First-principles data

[r²SCAN] La3Mg5 [Cmmm] (remark: metallic, and in good metals electrons carry most of the heat): B/G = 1.81, P-wave velocity VP = 3.97 km/s, transverse elastic wave velocity vt = 2.24 km/s, mean sound speed = 2.49 km/s, Debye temperature θD = 240 K, minimum lattice thermal conductivity κ_min = 0.49 W/(m·K)
[r2SCAN+rVV10] orthorhombic cesium cerium silver selenide (CsCe₂AgSe₄) [Cmcm, no. 63]: ΔEf = -1.75 eV per atom
[r2SCAN+rVV10 with HSE06 band edges] monoclinic ZnAs₂O₄ [P2₁/c, no. 14], point defect Asᵢ: unpaired electron number in the q = +3 state = 0.00, unpaired electron number in the q = +1 state = 0.00, unpaired electron number in the q = 0 state = 1, unpaired electron number in the q = -1 state = 0.00
[r2SCAN+rVV10 with HSE06 band edges] trigonal magnesium aluminum selenide (Mg₂Al₂Se₅) [P3̄m1, no. 164], point defect Seᵢ: transition level ε(+/2+) measured from the VBM = 0.27 eV, transition level ε(+/2+) measured down from the CBM = 1.86 eV, transition level ε(0/+) measured from the VBM = 0.82 eV, transition level ε(0/+) measured down from the CBM = 1.31 eV, transition level ε(2−/−) measured from the VBM = 1.40 eV, transition level ε(2−/−) measured down from the CBM = 0.73 eV
[r²SCAN] Ag5Au2 [C2/c]: worst-axis ρ0λ = 11.7 ×10⁻¹⁶ Ω m²
[r2SCAN+rVV10] trigonal barium calcium phosphide (BaCa₂P₂) [P3̄m1, no. 164]: effective mass of conduction electrons within the a–b plane = 0.56 m_0, electron mass parallel to the c-axis = 0.81 m_0
[r²SCAN] rhombohedral intermetallic Hf₃Cu₂Al₇ [R3̄m, no. 166]: K0 = 130 GPa
[r²SCAN] cubic intermetallic PdPtAuBi [F4̄3m, no. 216]: average net Bader charge per Pd atom = -0.12 e, average net Bader charge per Pt atom = -0.49 e, average net Bader charge per Au atom = -0.20 e, average net Bader charge per Bi atom = 0.80 e
[r2SCAN+rVV10] rhombohedral titanium vanadium sulfide (Ti₃VS₈) [R3̄m, no. 166]: ΔEf = -1.37 eV per atom
[r2SCAN+rVV10] triclinic gadolinium iron chloride (Gd₆FeCl₁₀) [P1̄, no. 2], 155Gd Mössbauer parameters: average isomer shift relative to the SmPd₃ source = 0.53 mm/s
[r²SCAN] Y2Ru2Al [C2/c]: Y 4d PDOS per atom integrated over occupied states = 1.9, band center ε_4d − EF of occupied Y states = -2.06 eV, Ru 4d PDOS per atom integrated over occupied states = 7.6, band center ε_4d − EF of occupied Ru states = -1.93 eV, Al 3p PDOS per atom integrated over occupied states = 2.1, band center ε_3p − EF of occupied Al states = -2.58 eV
[r²SCAN] orthorhombic zirconium antimonide (ZrSb₂) [Pnnm, no. 58]: Drude plasma frequency = 1.60 eV, √⟨v_F²⟩ = 3.94 ×10⁵ m/s, interconnect figure of merit ρλ = 80.7 ×10⁻¹⁶ Ω m², smallest principal plasma frequency = 1.21 eV, Drude plasma energy (maximum over directions) = 1.97 eV, product of resistivity and electron mean free path along the most favourable axis = 56.2 ×10⁻¹⁶ Ω m²
[r²SCAN] monoclinic iridium germanide (IrGe₂) [C2/m, no. 12]: DOS at EF with SOC = 0.33 per eV per atom
[r2SCAN+rVV10] C12H18O4 [Cc]: avg. Bader vol. (C) = 8.7 Å³, avg. Bader vol. (H) = 6.2 Å³, avg. Bader vol. (O) = 14.6 Å³
[r2SCAN + SOC] monoclinic Li₂In₂GeS₆ [Cc, no. 9], electron carriers: S at carrier concentration 1e+18 cm⁻³ and T = 900 K = -540 uV/K, S at carrier concentration 1e+19 cm⁻³ and T = 900 K = -344 uV/K, S at carrier concentration 1e+20 cm⁻³ and T = 900 K = -162 uV/K
[r²SCAN] rhombohedral potassium ruthenium fluoride (K₆RuF₁₂) [R3̄, no. 148]: ΔEf = -2.49 eV per atom